crystal & symmetry & theory & remark & result \\
\hline
In2GaBAs4 & Pm & r²SCANh & doubtful & computed widest gap near the Fermi level 0.232 eV; computed gap between filled and empty levels 0.232 eV \\
tetragonal magnesium platinum arsenide (MgPt5As) & P4/mmm, #123 & PBEsol + SOC & - & highest phonon energy 36 meV \\
VW2Mo5 & I4/mmm & PET-OMat-S (machine-learned potential) & - & lowest optical phonon at the zone centre (negative if imaginary) 137.1 cm⁻¹ \\
tetragonal intermetallic MnNi2Al3 & P4/mmm, #123 & DFT-r2SCAN & doubtful & shear modulus (Hill average) 72.53 GPa; Young's modulus (Hill average) 183.5 GPa; elastic constant C11 187.8 GPa; elastic constant C12 84.95 GPa; elastic constant C13 116.8 GPa; elastic constant C33 158.0 GPa \\